DFT results

FePd₂Cu (space group I4/mmm) by r²SCAN → bulk elastic modulus 180 GPa